DFT (r2SCAN) gives Pt$_{14}$CuGe [No. 65] a resistivity × MFP, worst axis of 8.74 ×10⁻¹⁶ Ω m². r2SCAN+rVV10 predicts that Ba2PtP2 [C2/m] has a 400–700 nm absorption cross section per volume of a sphere in water in the small-particle limit of 15 μm²/μm³ and a 700–1350 nm absorption cross section per volume of a sphere in water in the small-particle limit of 7.3 μm²/μm³.